DFT results

At the r2SCAN+rVV10 level, Fm-3m K2S(110) on P3221 SiO2(10-10) shows a minimum interfacial distance of 2.04 Å.

At the r2SCAN+rVV10 level, I4/mcm Pt3Ge(112) on I41/amd Mg2NF(101) shows a minimum interfacial distance of 1.88 Å and an interfacial dipole of 2.42 eV.

According to r2SCAN+rVV10, Au(110) on a ZnSe(110) substrate has a minimum interfacial distance of 2.55 Å and an interfacial dipole of 0.0643 eV.

According to r2SCAN+rVV10, LuPd(100) on a LaCuO2(11-20) substrate has a minimum interfacial distance of 2.01 Å and an interfacial dipole of 1.81 eV.

At the r2SCAN+rVV10 level, TaMoN(001) on a CdTe(100) substrate shows a minimum interfacial distance of 2.45 Å and an interfacial dipole of -0.996 eV.

At the r2SCAN+rVV10 level, Ti2AlC(0001) on a Mn2Au(110) substrate shows a minimum interfacial distance of 2.60 Å.

At the r2SCAN+rVV10 level, Sr3SiO(100) on a SiO2(100) [I-42d] substrate shows a minimum interfacial distance of 2.30 Å.

At the r2SCAN+rVV10 level, Nb3Ge(110) on a Ca2Nb2O7(110) substrate shows a minimum interfacial distance of 2.04 Å and an interfacial dipole of -0.36 eV.

According to r2SCAN+rVV10, Zr3Te(100) on a NaCl(100) substrate, coincidence cell 2 has a minimum interfacial distance of 2.66 Å and an interfacial dipole of 1.16 eV.

According to r2SCAN+rVV10, P42/mnm IrO2(100) on I41/amd TiO2(101) has a minimum interfacial distance of 1.86 Å and an interfacial dipole of 0.60 eV.

At the r2SCAN+rVV10 level, Bi2O2Se(101) on a Si(111) substrate shows a minimum interfacial distance of 1.66 Å.

According to r2SCAN+rVV10, Pt(100) on a Rb2Se3(010) substrate has a minimum interfacial distance of 2.39 Å and an interfacial dipole of 3.47 eV.

At the r2SCAN+rVV10 level, Ag(111) on a Ba2ZnO3(010) substrate, coincidence cell 2 shows a minimum interfacial distance of 2.38 Å and an interfacial dipole of 2.23 eV.

At the r2SCAN+rVV10 level, MgBr2(0001) on a Si(111) substrate, coincidence cell 2 shows a minimum interfacial distance of 3.60 Å.

At the r2SCAN+rVV10 level, FeCo(110) on a RbLuS2(0001) substrate, coincidence cell 2 shows a minimum interfacial distance of 3.47 Å and an interfacial dipole of 3.45 eV.

At the r2SCAN+rVV10 level, Al(111) on a Sc2S3(001) substrate shows a minimum interfacial distance of 2.43 Å and an interfacial dipole of -0.169 eV.

According to r2SCAN+rVV10, NiSi2(110) on a LuNbO4(010) substrate has a minimum interfacial distance of 1.87 Å and an interfacial dipole of 0.67 eV.

At the r2SCAN+rVV10 level, Cu(100) on a CaWO4(001) substrate shows a minimum interfacial distance of 2.09 Å and an interfacial dipole of 0.804 eV.

According to r2SCAN+rVV10, Pm-3m ThTe(100) on P4/nmm WO3(001) has a minimum interfacial distance of 2.32 Å and an interfacial dipole of -1.92 eV.

At the r2SCAN+rVV10 level, Hf(0001) on a BeO(0001)A substrate shows a minimum interfacial distance of 2.15 Å and an interfacial dipole of 0.178 eV.

At the r2SCAN+rVV10 level, TaP(001) on a VB2(10-12) substrate shows a minimum interfacial distance of 2.22 Å and a work function difference (film minus the substrate) of 0.65 eV.

At the r2SCAN+rVV10 level, SrTiO3(100) on a SiC(100) [F-43m] substrate, coincidence cell 2 shows a minimum interfacial distance of 1.66 Å.

According to r2SCAN+rVV10, Ba3SiO5(001) on a trigonal SiO2(10-10) substrate, coincidence cell 2 has a minimum interfacial distance of 1.57 Å.

According to r2SCAN+rVV10, ScAs(100) on a BaI2(100) substrate has a minimum interfacial distance of 3.07 Å and an interfacial dipole of -0.22 eV.

According to r2SCAN+rVV10, I41md TaAs(001) on I41/amd Mo2N(001) has a minimum interfacial distance of 2.21 Å.

At the r2SCAN+rVV10 level, Pd(111) on a ZnSnF6(01-12) substrate shows a minimum interfacial distance of 2.47 Å and an interfacial dipole of -0.715 eV.

According to r2SCAN+rVV10, Cu3TaSe4(100) on a SrO2(001) substrate has a minimum interfacial distance of 1.91 Å.

At the r2SCAN+rVV10 level, HfRu(111) on a Rb2O(111) substrate shows a minimum interfacial distance of 2.04 Å and an interfacial dipole of 3.92 eV.

According to r2SCAN+rVV10, Pb2ZrTiO6(100) [perovskite (110)] on a BAs(110) substrate has a minimum interfacial distance of 1.43 Å.

According to r2SCAN+rVV10, Al(111) on a SrMg2As2(10-11) substrate has a minimum interfacial distance of 2.64 Å and an interfacial dipole of 1.17 eV.

According to r2SCAN+rVV10, Hf(0001) on a BaZnO2(0001) substrate has a minimum interfacial distance of 2.04 Å and an interfacial dipole of 2.19 eV.

According to r2SCAN+rVV10, TiGe2(010) on a Si2N2O(010) substrate has a minimum interfacial distance of 2.01 Å and an interfacial dipole of -0.72 eV.